SrCo4O8 in C2/m by r²SCAN+U → mean electron mass 5.60 electron masses
Cs2LiRhF6 in Fm-3m by DFT (LDA) → mean electron mass 2.50 electron masses
HoBi2O4I in P4/mmm by DFT-r2SCAN → mean electron mass 0.24 electron masses
C11H9ClN4O4 in P-1 by r²SCAN+rVV10 → mean electron mass 24.00 electron masses